Calculated properties

| formula | space group | method | result |
|---|---|---|---|
| gamma-Fe2SiO4 | Fd-3m | PBE | unit cell volume 562.1 Å³; number of atoms in the cell 56 |
| cubic Tl3TaSe4 | #217 | r2SCAN | unit cell volume (Z = 2) 507.7 Å³; volume per atom 31.73 Å³ |
| tetragonal Cs2GeCl5Br | #107 | HSE06 | unit cell volume 595.3 Å³; number of formula units Z 2 |
| orthorhombic BeCu2SiS4 | #40 | HSE06 | unit cell volume 540.9 Å³; number of formula units Z 4 |
| Hf3Fe4Ga | R-3m | PBEsol | unit cell volume (hexagonal axes) 333.7 Å³; number of atoms in the cell 24; volume per atom 13.90 Å³ |
| Zr2NiGe | P21/m | r2SCAN | unit cell volume (Z = 2) 143.4 Å³ |
| orthorhombic TiV12Al3 | #47 | r2SCAN | unit cell volume 223.7 Å³; number of atoms in the cell 16 |
| triclinic NaPuSn2Cl8 | #2 | r²SCAN+rVV10 | unit cell volume (12 atoms) 342.2 Å³; volume per atom 28.52 Å³ |
| cubic Sr2UPbO6 | #225 | SevenNet-l3i5 (machine-learned potential) | unit cell volume (40 atoms) 716.0 Å³ |
| Zr3SiO8 | Pmmm | PBEsol | unit cell volume (12 atoms) 121.8 Å³; volume per atom 10.15 Å³ |
| hexagonal Gd2O3 | P-3m1 | PBE | unit cell volume 72.34 Å³; number of atoms in the cell 5 |
| InGa4Sb2P3 | Cm | PBEsol | unit cell volume 483.8 Å³; number of formula units Z 2 |
| MgSe | P42/mnm | HSE06 | unit cell volume 219.1 Å³; number of formula units Z 4 |
| cubic YZrF6 | #225 | MS0 | unit cell volume (32 atoms) 628.3 Å³; volume per atom 19.63 Å³ |
| monoclinic In2F3 | #12 | HSE06 | unit cell volume (20 atoms) 374.5 Å³ |
| cubic LuYOsAg | #216 | PBEsol | unit cell volume 318.1 Å³; number of formula units Z 4 |